Computed values

formula, space group, case, method, remark, result
ZnCaBaP2, Cmc21, "missing P atom, Wyckoff position 4a (0, 0.45, 0.51)", r²SCAN+rVV10 with HSE06 band edges, further charges may be stable, "PL FWHM (300 K, electron capture, initial charge +2) 0.30 eV"
monoclinic aluminum niobate, -, vanadium on the Nb site, r²SCAN with HSE06 band edges, "Its formation energy is below zero at every Fermi level, so either the crystal takes up this defect in bulk, or a competing phase that would limit it isn't listed", emission linewidth at 300 K for hole capture by the -1 charge state 0.69 eV
MgAs4, P41212, "O on the As site, Wyckoff 8b, (x, y, z) = (0.02, 0.9, 0.13)", r²SCAN with HSE06 band edges, -, "PL FWHM (300 K, electron capture, initial charge 0) 0.24 eV"
zinc-blende GeSi, F-43m, Au on Si's site, r²SCAN with HSE06 band edges, further charges may be stable, emission linewidth at 300 K for hole capture by the -1 charge state 0.22 eV